First-principles data

According to DFT (PBEsol), tetragonal ZnRu3Hf4 [P4/mmm] (at 6 GPa) has a density of states within about 0.2 eV of the Fermi energy of 0.265 states/eV per atom.
At the HSE06+SOC level, n-type conduction in monoclinic VAgF6 [C2/m] (remark: The electrons are so heavy that they may hop rather than move in bands, which the calculation assumes) shows a thermopower at 600 K for a doping level of 1e+18 cm⁻³ of -839 μV K⁻¹, a thermopower at 600 K for a doping level of 1e+19 cm⁻³ of -640 μV K⁻¹, a thermopower at 600 K for a doping level of 1e+20 cm⁻³ of -442 μV K⁻¹ and a thermopower at 600 K for a doping level of 1e+21 cm⁻³ of -245 μV K⁻¹.
At the DFT (r2SCAN) level, monoclinic La2TeO5 [P2_1/c] shows an elastic stiffness C44 of 42.9 GPa, an elastic stiffness C55 of 50.3 GPa, an elastic stiffness C66 of 40.2 GPa, an elastic stiffness C15 of 13.2 GPa, an elastic stiffness C25 of 9.4 GPa and an elastic stiffness C35 of 17.0 GPa.
At the DFT (r2SCAN) level, D019 Ir3W shows an average vibrational frequency of the tungsten atoms of 156 cm^-1 and an average vibrational frequency of the iridium atoms of 153 cm^-1.
According to LAK, SrCaO2 [R-3m] (-4.5% biaxial strain in the (11-20) plane, other dimensions held) has a calculated band gap E_g of 3.87 eV.
According to hybrid DFT (HSE06), Ba2LaRuO6 [R-3] (+2% uniaxial strain along [0001]) has a magnetic moment per atom of 0.30 Bohr magnetons per atom.
At the DFT (r2SCAN) level, tetragonal Sn2Hf2Sc2N [I4/mmm] shows a density of states at the Fermi level with spin-orbit coupling of 0.67 per eV per atom.
According to r²SCAN+U, orthorhombic FeHoO3 [Pnma] has an elastic stiffness C11 of 345 GPa, an elastic stiffness C12 of 151 GPa, an elastic stiffness C13 of 149 GPa, an elastic stiffness C22 of 282 GPa, an elastic stiffness C23 of 129 GPa and an elastic stiffness C33 of 313 GPa.
According to r²SCAN+rVV10 with HSE06 band edges, the cubic NdTe(100)/cubic Sc2O3(100) interface (remark: this method failed a lab check: a barrier's change between two metals on one substrate; 4f levels left out) has an n-SBH of 1.04 eV and a p-SBH of 4.64 eV.
According to N12, orthorhombic CuNiSc [Cmcm] has a density of states within about 0.2 eV of the Fermi energy of 0.718 states/eV per atom.
At the DFT (r2SCAN) level, rhombohedral Sn2In2BaLi2 [R-3m] shows a density of states at the Fermi level with spin-orbit coupling of 0.11 per eV per atom.
At the r²SCAN, against HSE06's band edges level, B_Ge in monoclinic Be2GeSiN4 [Pc] shows a donor transition level below the conduction band minimum of 5.16 eV, an acceptor transition level relative to the valence band maximum of 0.90 eV and a deepest defect energy level (above the VBM or below the CBM, whichever is closer) of 0.90 eV.